Calculated properties

1. Ca2CoIn8 (#123): r2SCAN volume of the unit cell 259.2 Å³, number of formula units Z 1
2. Pt4Zn2SiGe (Pm): PBEsol unit cell volume 126.2 Å³, number of atoms in the cell 8
3. AsC2GaNb4 (#187): BEEF-vdW unit cell volume 116.6 Å³, number of formula units Z 1
4. S2Sn (#227): r2SCAN unit cell volume 1135 Å³, number of atoms in the cell 48
5. CuHf2Ir3Si4 (#115): HSE06 volume of the unit cell 152.9 Å³, number of formula units Z 1, volume per atom 15.29 Å³
6. NiTa (#221): SG4 cell volume V (Z = 1) 28.19 Å³
7. Ba2MoNdO6 (#2): r2SCAN+U unit cell volume 156.7 Å³, number of formula units Z 1, volume per atom 15.67 Å³
8. Ba4BiTe2Br (I4/mmm): r2SCAN+rVV10 unit-cell volume 684.3 Å³, number of atoms in the cell 16
9. Al4IrPd (#12): MS0 volume of the unit cell (Z = 2) 171.9 Å³
10. Zn2HfTiN4 (P2/m): N12 volume of the conventional unit cell 81.64 Å³, number of formula units Z 1
11. LaSe6Ta3 (#193): r2SCAN+rVV10 unit cell volume 465.4 Å³, number of atoms in the cell 20, volume per atom 23.27 Å³
12. Br2Mg2Se (#166): r2SCAN+rVV10 volume of the unit cell (hexagonal axes) 360.2 Å³, number of atoms in the cell 15
13. chalcopyrite CuGaTe2: PBEsol volume of the unit cell 428.9 Å³, number of formula units Z 4
14. BiLa3O4TeTh (#6): HSE06 unit cell volume (Z = 2) 441.6 Å³, volume per atom 22.08 Å³
15. B2P3Sc (#63): rev-vdW-DF2 conventional cell volume 338.4 Å³, number of atoms in the cell 24
16. S3Sb2 (#11): HISS volume of the conventional unit cell 259.2 Å³, number of atoms in the cell 10
17. Bi2GeTe4 (#166): r2SCAN+D4 unit cell volume (hexagonal axes, Z = 3) 688.6 Å³
18. orthorhombic CsIO4 (#62): PET-OMat-S (machine-learned potential) unit cell volume (24 atoms) 554.5 Å³
19. Ba2ZrPbO6 (I4/m): SevenNet-l3i5+D3(BJ) (machine-learned potential) volume of the conventional unit cell 311.3 Å³, number of formula units Z 2, volume per atom 15.57 Å³
20. Ni2Te3Zr (#12): r2SCAN unit-cell volume 575.8 Å³, number of atoms in the cell 24
21. YNiSi (P4/nmm): LDA cell volume (Z = 2) 100.6 Å³, volume per atom 16.76 Å³
22. In3AlAs4 (Pmm2): r2SCAN unit cell volume 215.4 Å³, number of formula units Z 1
23. Hf3N5Ti (#12): r2SCAN volume of the conventional unit cell (144 atoms) 1633 Å³
24. Au2CTa2 (#166): MACE-MPA-0 (machine-learned potential) volume of the unit cell (hexagonal axes, Z = 3) 233.7 Å³
25. C4Mo3Ti (#187): PBEsol unit-cell volume 82.42 Å³, number of formula units Z 1
26. NiSi2 (#225): PBEsol unit-cell volume (12 atoms) 157.8 Å³
27. AgCl6NaPbSn (#146): PBEsol volume of the conventional unit cell (hexagonal axes) 818.1 Å³, number of formula units Z 3, volume per atom 27.27 Å³
28. SnW2S8 (P-3m1): r2SCAN+D3(BJ) volume of the conventional unit cell (Z = 1) 285.9 Å³, volume per atom 25.99 Å³
29. ZrTa2W3C6 (Cm): PET-OMat-S (machine-learned potential) volume of the unit cell 266.9 Å³, number of formula units Z 2
30. Hg3ZnS4 (Amm2): r2SCAN volume of the unit cell 389.7 Å³, number of formula units Z 2, volume per atom 24.36 Å³
31. Mo3W5 (#65): SCAN unit-cell volume 248.2 Å³, number of atoms in the cell 16
32. GaSiTi (#63): r2SCAN-L unit cell volume 180.0 Å³, number of formula units Z 4